Calculated properties

| Formula | Symmetry | Case | Method | Remark | Result |
|---|---|---|---|---|---|
| La$_3$ScO$_6$ | Cmc2$_1$ | - | r²SCAN | signs depend on the cell's orientation | piezoelectric strain coefficient (d15) 7.2 pC/N; piezoelectric strain coefficient (d24) 7.7 pC/N; piezoelectric strain coefficient (d31) -1.3 pC/N; piezoelectric strain coefficient (d32) 0.3 pC/N; piezoelectric strain coefficient (d33) 1.1 pC/N |
| La$_3$Te | Pnma | - | r²SCAN | - | density 6.59 g/cm³; cohesive energy 4.41 eV/atom; states at Fermi level 1.18 per eV per atom |
| TiAuAl | P63/mmc | (11-20) surface, 6.6 Å film | MGGAC | - | calculated band gap 0.00 eV |
| Sr2BiGaS5 | Cmc21 | at 600 K | r²SCAN+rVV10 | - | lattice thermal conductivity (a) 1.5 W/(m K); lattice thermal conductivity (b) 0.65 W/(m K); lattice thermal conductivity (c) 0.66 W/(m K) |
| SiB$_{0.563}$N$_{0.521}$ glass (mass density 2.576 g cm⁻³) | - | - | r²SCAN+rVV10 | a learned potential made the glass | harmonic heat capacity (500 K) 1.01 J/(g K); harmonic heat capacity (600 K) 1.07 J/(g K) |
| ScNiRuIn | Pmmm | - | r²SCAN | - | electrons per atom (filled shells, Sc 3d) 1.8; band centre from the Fermi level (filled shells, Sc 3d) -2.48 eV; electrons per atom (filled shells, Ni 3d) 8.9; band centre from the Fermi level (filled shells, Ni 3d) -1.90 eV; electrons per atom (filled shells, Ru 4d) 7.6; band centre from the Fermi level (filled shells, Ru 4d) -2.20 eV |
| orthorhombic perovskite HoGaO$_3$ | - | 300 K | r²SCAN | - | lattice thermal conductivity (a) 6.7 W/(m K); lattice thermal conductivity (b) 7.0 W/(m K); lattice thermal conductivity (c) 7.2 W/(m K) |
| Cs$_2$VBr$_5$ | I4mm | - | r²SCAN+U+rVV10 | - | mean Bader charge (Cs) 0.85 e; mean Bader charge (V) 1.61 e; mean Bader charge (Br) -0.66 e |
| SrPd2P4 | Fddd | Pd and Sr on each other's sites, charge: 0 | r²SCAN | - | energy to exchange two nearby atoms 3.33 eV |
| Cs$_4$Fe$_2$O$_5$ | C2/c | - | r²SCAN+U | - | bulk over shear modulus 2.59; longitudinal sound speed 3.33 km/s; transverse sound speed 1.68 km/s; mean sound speed 1.89 km/s; Debye temperature 199 K; minimum lattice thermal conductivity 0.47 W/(m K) |
| amorphous Hf66Sr34 oxynitride with 14% N | - | - | r²SCAN | a learned potential made the glass | static dielectric constant 17.492 |
| alpha-lithium oxide | - | Li$_\text{i}$ defect | HSE06 | - | transition level above valence band (+1/0) 6.52 eV; transition level below conduction band (+1/0) 0.14 eV |